DFT results

Crystal & Symmetry & Method & Result \\
\hline
Zn3Ni2Zr & #44 & r2SCAN meta-GGA & unit cell volume (12 atoms) 165.0 Å³; volume per atom 13.75 Å³ \\
InCrBi2O6 & #146 & HSE06 hybrid DFT & conventional cell volume (hexagonal axes, 30 atoms) 397.1 Å³ \\
Pb2BiLiO6 & #123 & DFT (PBE) & cell volume V (Z = 1) 153.5 Å³ \\
MgPt5P & P4/mmm & r2SCAN meta-GGA & volume of the conventional unit cell 106.4 Å³; number of atoms in the cell 7 \\
AlInCu4Mn2 & #166 & r2SCAN meta-GGA & cell volume V (hexagonal axes, 24 atoms) 331.2 Å³ \\
Cu5TeS4 & P-3m1 & HSE06+D3 & unit cell volume 347.4 Å³; number of formula units Z 2 \\
Ge5SiC2 & #156 & PET-OMAD-S (machine-learned potential) & unit cell volume 131.9 Å³; number of formula units Z 1 \\
BeHg2Te3 & #36 & r2SCAN meta-GGA & cell volume 729.6 Å³; number of formula units Z 4 \\